First-principles data

When ScMgPdAg (F-43m, no. 216) is calculated with DFT (r2SCAN), the elastic constant C11 is 126 GPa, the elastic constant C12 is 80.7 GPa and the elastic constant C44 is 40.1 GPa.
We ran r2SCAN+rVV10 on C2H5ClN6PbS (P2_1/c, no. 14) and found that its elastic constant C46 is -2.1 GPa.
When C6H10N4O8S2Zn (P-1, no. 2) is calculated with r2SCAN+rVV10, the elastic constant C11 is 53.0 GPa, the elastic constant C12 is 10.3 GPa, the elastic constant C13 is 27.3 GPa, the elastic constant C22 is 62.5 GPa, the elastic constant C23 is 20.9 GPa and the elastic constant C33 is 75.6 GPa.
When CuIn4 (P4/mmm) is calculated with DFT (r2SCAN), the elastic constant C11 is 89.9 GPa, the elastic constant C12 is 34.4 GPa, the elastic constant C13 is 32.0 GPa, the elastic constant C33 is 111 GPa, the elastic constant C44 is 7.4 GPa and the elastic constant C66 is 33.0 GPa.
We ran DFT (r2SCAN) on IrCuAl2 (Cmme, no. 67) and found that its elastic constant C44 is 104 GPa, its elastic constant C55 is 74.3 GPa and its elastic constant C66 is 122 GPa.
When ZnInSbF6 (P3, no. 143) is calculated with r2SCAN+rVV10, the elastic constant C15 is -4.0 GPa.
When MnSn5Se6 (C2/m, no. 12) is calculated with r2SCAN+rVV10, the elastic constant C11 is 88.2 GPa, the elastic constant C12 is 27.3 GPa, the elastic constant C13 is 37.8 GPa, the elastic constant C22 is 87.1 GPa, the elastic constant C23 is 43.1 GPa and the elastic constant C33 is 74.9 GPa.
When Sc4CTe2S (P2/m, no. 10) is calculated with DFT (r2SCAN), the elastic constant C11 is 166 GPa, the elastic constant C12 is 41.1 GPa, the elastic constant C13 is 53.1 GPa, the elastic constant C22 is 179 GPa, the elastic constant C23 is 55.6 GPa and the elastic constant C33 is 177 GPa.
When potassium hydrogen selenite (P-1, no. 2) is calculated with DFT (r2SCAN), the elastic constant C11 is 36.6 GPa, the elastic constant C12 is 16.3 GPa, the elastic constant C13 is 14.3 GPa, the elastic constant C22 is 55.8 GPa, the elastic constant C23 is 14.1 GPa and the elastic constant C33 is 40.9 GPa.
When NiIr3 (R-3m) is calculated with DFT (r2SCAN), the elastic constant C11 is 636 GPa, the elastic constant C12 is 209 GPa, the elastic constant C13 is 165 GPa, the elastic constant C33 is 598 GPa, the elastic constant C44 is 171 GPa and the elastic constant C14 is 41.5 GPa.
When MgHfAs2 (R-3m) is calculated with DFT (r2SCAN), the elastic constant C11 is 162 GPa, the elastic constant C12 is 44.0 GPa, the elastic constant C13 is 54.6 GPa, the elastic constant C33 is 139 GPa, the elastic constant C44 is 46.6 GPa and the elastic constant C14 is 8.6 GPa.
We ran DFT (r2SCAN) on Y3Mg8 (R-3m, no. 166) and found that its elastic constant C11 is 90.6 GPa, its elastic constant C12 is 20.8 GPa, its elastic constant C13 is 17.6 GPa, its elastic constant C33 is 85.6 GPa, its elastic constant C44 is 25.3 GPa and its elastic constant C14 is -14.0 GPa.
We ran r2SCAN+rVV10 on MgInBi (F-43m, no. 216) and found that its elastic constant C11 is 75.4 GPa, its elastic constant C12 is 23.7 GPa and its elastic constant C44 is 5.1 GPa.
We ran r2SCAN+U on BaAgCoF6 (P1, no. 1) and found that its elastic constant C11 is 47.3 GPa, its elastic constant C12 is 24.1 GPa, its elastic constant C13 is 25.0 GPa, its elastic constant C22 is 87.6 GPa, its elastic constant C23 is 38.0 GPa and its elastic constant C33 is 87.0 GPa.
When La4In3Si (Pmm2, no. 25) is calculated with DFT (r2SCAN), the elastic constant C11 is 90.1 GPa, the elastic constant C12 is 39.3 GPa, the elastic constant C13 is 29.2 GPa, the elastic constant C22 is 79.3 GPa, the elastic constant C23 is 35.5 GPa and the elastic constant C33 is 98.3 GPa.
When NbMn2B4 (Immm, no. 71) is calculated with DFT (r2SCAN), the elastic constant C44 is 212 GPa, the elastic constant C55 is 206 GPa and the elastic constant C66 is 233 GPa.